First-principles data

compound; space group; case; method; remark; result
Ag(001) on SnO2-ended BaSnO3(001) (cubic perovskite structure); -; -; r²SCAN+rVV10; this method failed a lab check: a work of adhesion's change between two substrates; "ideal work of separation (W_sep) 1.23 J/m^2; work of adhesion (capped at twice the metal surface energy) 1.23 J/m^2; Young's contact angle 93 °"
LiAc2MoO6; P21/c, monoclinic; -; r²SCAN+U; -; "electric field gradient Vzz at Li -0.062 ×10²¹ V/m²; EFG asymmetry parameter η at the Li site 0.90; magnitude of the Li quadrupole coupling constant 0.060 MHz; highest ν_NQR(Li) 0.034 MHz; electric field gradient Vzz at Ac -20.0 ×10²¹ V/m²; EFG asymmetry parameter η at the Ac site 0.41"
CaY3S4; Pmmm; -; r2SCAN; -; "optical absorption per unit volume of a small spherical particle in water between 400 and 700 nm 53 μm²/μm³; optical absorption per unit volume of a small spherical particle in water between 700 and 1350 nm 5.3 μm²/μm³"
Ba2CaPdO6; Fm-3m; -; r2SCAN; -; "Curie temperature (Tc) 318 K; magnetic transition temperature from mean-field theory (MFT) 393 K; Weiss constant θ 393 K; spin-wave bandwidth 132 meV"
Y2CuFeO6; P21/c; (10-1) surface, ending in 2 O over O; r²SCAN+U; -; displacement of surface oxygen atoms away from the middle of the slab -0.20 Å
Ba2Zr3O8; C2/m, monoclinic; mobile electrons; r²SCAN with spin–orbit coupling; -; "Seebeck coefficient α for a doping density of 1e+18/cm³ at 600 K -685 μV/K; Seebeck coefficient α for a doping density of 1e+19/cm³ at 600 K -487 μV/K; Seebeck coefficient α for a doping density of 1e+20/cm³ at 600 K -294 μV/K; Seebeck coefficient α for a doping density of 1e+21/cm³ at 600 K -136 μV/K"
CeSc(BO3)2; R-3, rhombohedral; -; r²SCAN+U; -; volume 11.7 Å³/atom
RbW3Cl9; P-3, trigonal; -; r²SCAN+U; -; "square root of the per-axis mean-square displacement (MSD) of Rb at 0 K 0.066 Å; square root of the per-axis mean-square displacement (MSD) of W at 0 K 0.037 Å; square root of the per-axis mean-square displacement (MSD) of Cl at 0 K 0.060 Å"
Ta2WTe6; C2/m, monoclinic; -; r²SCAN+rVV10; -; "5d-projected local density of states at the Fermi level per eV per tantalum atom 0.38; 5d-projected local density of states at the Fermi level per eV per tungsten atom 0.43; 5s-projected local density of states at the Fermi level per eV per tellurium atom 0.006; 5p-projected local density of states at the Fermi level per eV per tellurium atom 0.19"
Cs3YF7; Cm, monoclinic; -; r2SCAN; -; "NN F–F separation 1.94 Å; NN Y–F separation 2.17 Å; NN Cs–F separation 2.92 Å"
MoP (10-11) deposited on monoclinic Al2O3 (100); -; -; r²SCAN+rVV10; -; "shortest interatomic distance across the interface 2.44 Å; interface dipole barrier 0.90 eV"
V8FeCoZn2; I4/mmm, tetragonal; -; PBEsol; -; volume 12.6 Å³/atom
(110)-oriented LiBa2Fe2N3 surface; C2/c, monoclinic; outermost layer N, subsurface Fe, from the bulk band edges; HSE06; -; conduction band minimum below the vacuum level 0.97 eV
BaAgSeF; P4/nmm, tetragonal; Sr_Ag defect, at the defect's most favorable μ limit; r²SCAN with HSE06 band edges; further charges may be stable; formation energy (EF = Eg/2) 2.04 eV
Sc3Ni2Zn9; Immm, orthorhombic; -; r2SCAN; -; "ε2^inter(3 eV) 9.5; ε2^inter(5 eV) 9.1"
CrFe7; I4/mmm, tetragonal; -; r2SCAN; -; "d(log moment)/d(log volume) 0.91; B 154 GPa"
TiRh2; -; film with its surfaces parallel to the (010) planes, thickness ≈ 12 Å, Hf substituted for the outermost Ti; HSE03; -; work function 4.70 eV
CaY3Pd4; P4/mmm, tetragonal; -; r2SCAN; -; "ε2^inter(0.5 eV) 19; ε2^inter(0.75 eV) 6.9; ε2^inter(1 eV) 10; ε2^inter(1.25 eV) 16; ε2^inter(1.5 eV) 15; ε2^inter(2 eV) 7.5"
B3As2Sb; I-4m2, tetragonal; strained +2.25% in shear between [001] and [110]; PBEsol; -; "E_strain 3.008 meV/atom; shear stress 2.854 GPa"
CoIrZnGa; F-43m; -; r2SCAN; -; "ε2^inter(3 eV) 10; ε2^inter(5 eV) 6.3"
K3BaCu7S6; C2/m, monoclinic; -; r2SCAN; -; "pressure derivative of the band gap -29.5 meV/GPa; computed slope of Eg versus the natural logarithm of volume 1.19 eV; computed dE_g^dir/d ln V 1.12 eV; B 40.4 GPa"
Cs4LaU3Se8; R-3m, rhombohedral; -; r²SCAN+rVV10; -; computed band gap including spin-orbit coupling 0.00 eV
Mg2MnO4; P4122; at 300 K; r²SCAN+U; -; "lattice component of thermal conductivity (κl) 26 W/m·K; lattice thermal conductivity κ_pure of isotopically pure material 26 W/m·K; phonon thermal conductivity for a grain size of 100 nm 12 W/m·K; thermal diffusivity of the lattice 9.0 mm²/s; heat capacity at constant volume (Cv) 2.86 MJ/(m³ K); heat-capacity-weighted anharmonic linewidth (% of frequency) 0.63"
YVO4 (100)/LuVO4 (100) junction; -; -; r²SCAN+rVV10 with HSE06 band edges; -; "VBM of YVO4 relative to LuVO4 -0.263 eV; CBM of YVO4 relative to LuVO4 -0.230 eV"
Tl2GeS; I-42d, tetragonal; -; PBEsol; without LO-TO splitting; highest phonon wavenumber at q = 0 (without LO–TO splitting) 210 cm^-1
rhombohedral AgTaO3; R3c, rhombohedral; with r2SCAN cell and atomic positions; DD-RSH-CAM with spin-orbit coupling; -; computed smallest valence-to-conduction band separation at the same k-point 4.28 eV
TiTa2Ru; F-43m, cubic; pressure: 9 GPa; HSE06; -; "DOS near EF (about ±0.2 eV) 0.869 states/eV per atom; ⟨vF⟩ 5.006 10⁵ m/s"
Zr3RuCu; Cmcm; -; r2SCAN; -; "perceptual lightness L* 80; CIELAB red-green coordinate a* 1; b* coordinate in CIELAB colour space 4; colour coordinate C* (CIELAB) 4"
Ca2Co3O8; P-1, triclinic; -; r²SCAN+U; -; "shear modulus G 60.6 GPa; modulus of elasticity in tension 160 GPa; Poisson's ratio σ 0.32; crystallographic density Dx 4.43 g/cm^3; B 146 GPa; Ranganathan–Ostoja-Starzewski anisotropy index 1.1"
Co2ZrGe; Fm-3m, cubic; -; r2SCAN; -; "perceptual lightness L* 78; CIELAB red-green coordinate a* -5; b* coordinate in CIELAB colour space 5; colour coordinate C* (CIELAB) 7"
Ca2CuZn2P3; P63/mmc, hexagonal; Cr_Zn defect, at the defect's most favorable μ limit; r²SCAN with HSE06 band edges; further charges may be stable; "energy of formation for net charge 0 with the electron chemical potential at the VBM 0.37 eV; energy of formation for net charge -1 with the electron chemical potential at the VBM 0.50 eV"
Mg3Au4Ge; R-3m, rhombohedral; -; r2SCAN; -; density of electronic states at εF 0.29 per eV per atom